Calculated properties

crystal & space group & case & method & result & experiment \\
\hline
Cr1 O3 & Ama2 & - & r2SCAN+rVV10 shifted to the HSE06 gap & refractive index at 589 nm (along a) 2.25; refractive index at 589 nm (along b) 2.38; refractive index at 589 nm (along c) 2.37 & Cr1 O3 (Ama2): refractive index 1.634 (film, at 193 nm), refractive index 1.722 (film, at 248 nm) \\
ordered Mg₀.₂₅Zn₀.₇₅S & P4̄3m & aluminum dopant on a zinc site, under the most favorable growth conditions for the defect & r2SCAN with HSE06 band edges & formation energy with Fermi level at valence band top (charge +1) -2.21 eV; formation energy with Fermi level at valence band top (charge 0) 1.31 eV; formation energy with Fermi level at valence band top (charge -1) 5.08 eV & - \\
La3Zn4In4 & Immm & - & r2SCAN & states at the Fermi level per eV per atom of its element (La 5d) 0.99; states at the Fermi level per eV per atom of its element (La 4f) 0.072; states at the Fermi level per eV per atom of its element (Zn 3d) 0.011; states at the Fermi level per eV per atom of its element (In 5s) 0.037; states at the Fermi level per eV per atom of its element (In 5p) 0.30 & - \\
Cs2 S4 Sr1 Zn2 (0 1 0) & C2/m & thickness t = 4.1 Å & HISS & surface electron affinity 1.68 eV & - \\
Al1 Cu1 Zn4 & Fmmm & - & r2SCAN & permittivity at 633 nm (ε1) -23; permittivity at 633 nm (ε2) 37 & - \\
Ti8Ru3Pd & P4/mmm & - & HSE06 & volume 15.2 Å³ per atom & - \\
La3AgZn3 & Imm2 & - & r2SCAN & reflectance (450 nm) 61 %; reflectance (550 nm) 67 %; reflectance (633 nm) 67 %; reflectance (650 nm) 68 % & - \\
F6 Li2 Mn1 & P3̄m1 & - & r2SCAN+U & formation energy -2.86 eV per atom & - \\
Mg2Pb5S5Se2 & Cm & -1% uniaxial strain along [010] & GW (G₀W₀@PBEsol) & calculated band gap 0.79 eV & - \\
Ba6Pt2AsI3 & C2/m & - & r2SCAN+rVV10 & resistivity times mean free path along worst axis 84.2 ×10⁻¹⁶ Ω m²; spin polarisation of current 23 % & - \\
Nb1 Pd1 Ru1 & Cmcm & - & r2SCAN & elastic constant (C44) 21.0 GPa; elastic constant (C55) 117 GPa; elastic constant (C66) 98.1 GPa & - \\
C₆H₁₀CoO₆ & C2/c & - & r2SCAN+U+rVV10 shifted to the HSE06 gap & refractive index at long wavelengths 1.68; electronic permittivity 2.81; refractive index at 589 nm 1.71; birefringence at long wavelengths 0.174; birefringence at 589 nm 0.208; Abbe number 23 & - \\